| crystal | symmetry | system | method | remark | result | observed |
|---|---|---|---|---|---|---|
| Ag2HgSiS4 | I-42m | - | PET-OMat-S (machine-learned potential) | - | minimum optical phonon frequency ω$_{min}$ at the Γ point (imaginary modes negative) 30.96 cm⁻¹ | - |
| Rb2(C6HO4Cl2)2(C6H2O4Cl2)·6H2O | P-1 | H vacancy, site 2i at 0.09 0.22 0.41, in equilibrium with the phases into which the crystal would decompose | r2SCAN+rVV10 with HSE06 band edges | further charges may be stable | defect formation energy E^f for a mid-gap Fermi level 1.29 eV | - |
| tetragonal InAsO$_{4}$ | No. 141 | at 600 kelvin | r2SCAN meta-GGA | - | phononic part of the thermal conductivity for heat flow along the crystallographic a axis 3.0 W/m·K; κ$_{ph}$ ∥ b 3.0 W/m·K; c-axis lattice thermal conductivity 3.8 W/m·K | - |
| monoclinic ordered Sn$_{0.5}$Ge$_{0.1}$Si$_{0.4}$ | No. 8 | - | r2SCAN meta-GGA | - | formation energy from the elements 0.14 eV atom⁻¹ | - |
| CaO | Fm-3m | - | dielectric-dependent hybrid r2SCAN | - | calculated band-gap energy 6.74 eV | CaO (rocksalt, Fm-3m): band gap = 6.9 eV |
| RbBa2PaS5 | Immm | - | HSE06 hybrid DFT | - | calculated band-gap energy 2.53 eV | - |
| triclinic Pu$_{4}$Na$_{3}$O$_{12}$ | No. 2 | - | r2SCAN meta-GGA | - | effective valence band density of states (300 K) 1.3e+20 cm⁻³; energy separation to the next valence band of the same spin 0.11 eV; energy distance to the opposite-spin VBM 0.23 eV | - |
| In7Te10 | R32 | - | r2SCAN+rVV10 | - | total magnetic moment per atom 0.00 μ_B/atom | - |
| pirquitasite (SnZnAg$_{2}$S$_{4}$) | No. 82 | - | HSE06 + SOC | - | undoped electrical conductivity over relaxation time along the a axis at 900 K 0.00021 ×10¹⁸ per Ω m s; conductivity-to-relaxation-time ratio (undoped, c direction, 900 K) 0.00022 ×10¹⁸ per Ω m s | - |
| monoclinic SrPuP$_{2}$O$_{8}$ | No. 12 | - | r2SCAN+U | - | absolute difference between majority- and minority-spin VBM energies 0.17 eV; fully spin-polarised energy range at the bottom of the conduction band 0.94 eV | - |
| LaTaO4 | Cmc21 | - | r2SCAN meta-GGA | - | electron m* (∥ a) 1.0 m0; m$_{e}$* along b 2.3 m0; electron effective mass along [001] 2.4 m0 | - |
| rhombohedral Al$_{3}$In$_{4}$P$_{2}$As$_{5}$ | No. 160 | - | HSE06 hybrid DFT | - | calculated direct band gap 1.252 eV | - |
| Mn5Si3-type Zr$_{5}$Si$_{3}$ | No. 193 | - | rVV10 | - | lattice parameter a 8.023 Å; c-axis lattice parameter 5.609 Å | a = 7.87, c = 5.54 Å (Mn5Si3 type) |
| tetragonal ordered Zr$_{0.25}$Ti$_{0.75}$C | No. 139 | - | DFT-LDA | - | density of states N(E) averaged over approximately E$_{F}$ ± 0.2 eV 0.153 states/eV per atom | - |
| Ti$_{6}$O(10-10)/LuPd(110) interface | - | - | r2SCAN+rVV10 | - | work per unit area to separate the interface into two free surfaces 2.65 J/m^2; minimum atom–atom distance between film and substrate 2.48 Å; work function difference (film minus the substrate) -0.24 eV | - |
| triclinic C$_{28}$H$_{28}$N$_{2}$O$_{8}$ | No. 2 | - | r2SCAN+rVV10 | - | m*$_{DOS}$ (electrons) 13 m0; effective density of states for electrons at T = 300 K 1.1e+21 cm⁻³; splitting between the lowest and second-lowest conduction bands 0.01 eV; hole effective mass m$_{h}$* 1.5 m0; hole DOS effective mass 2.9 m0; effective valence band density of states (300 K) 1.3e+20 cm⁻³ | - |
| orthorhombic SnCrAgSe$_{2}$S$_{2}$ | No. 44 | - | r2SCAN meta-GGA | - | V$_{zz}$(Cr) -0.59 ×10²¹ V/m²; EFG asymmetry (Cr) 0.24; absolute value of the nuclear quadrupole coupling constant of chromium 2.15 MHz; highest Cr NQR frequency 1.09 MHz; V$_{zz}$(Sn) -3.51 ×10²¹ V/m²; EFG asymmetry (Sn) 0.30 | - |
| monoclinic Al$_{2}$Mg$_{2}$SrN$_{4}$ | No. 8 | at 300 kelvin | r2SCAN meta-GGA | - | Λ$_{median}$ of heat-carrying phonons 38 nm; median v$_{g}$ of heat-carrying phonons 3.9 km s⁻¹; median phonon scattering time for heat-carrying modes 11 ps | - |
| LaPdScSe3 | P21/m | holes | HSE06 + SOC | - | thermoelectric power at 600 K and a carrier density of 1e+18 cm⁻³ -30 μV K⁻¹; thermoelectric power at 600 K and a carrier density of 1e+19 cm⁻³ 179 μV K⁻¹; thermoelectric power at 600 K and a carrier density of 1e+20 cm⁻³ 156 μV K⁻¹; thermoelectric power at 600 K and a carrier density of 1e+21 cm⁻³ 17 μV K⁻¹ | - |
| Y3Pt3Zn | Cmcm | - | r2SCAN meta-GGA | - | formation energy from the elements -1.17 eV atom⁻¹ | - |
| Na2SrWF8 | Pmmm | - | r2SCAN+U | - | effective valence band density of states (300 K) 1.9e+20 cm⁻³; energy separation to the next valence band of the same spin 0.20 eV; energy distance to the opposite-spin VBM 1.38 eV | - |
| Sr3MoO6 | P21/c | (001) surface, ending in O over O and SrMo, from the bulk band edges | HSE06 hybrid DFT | - | surface electron affinity χ 2.56 eV | - |
| orthorhombic Ti$_{2}$PbO$_{5}$ | No. 59 | - | HSE06 hybrid DFT | - | calculated band-gap energy 4.07 eV | - |
| CaScO(BO3) | Pnma | (010) surface, ending in half a plane of CaScO(BO3) over CaScO(BO3), from the bulk band edges | r2SCAN meta-GGA | - | surface electron affinity χ 0.59 eV | - |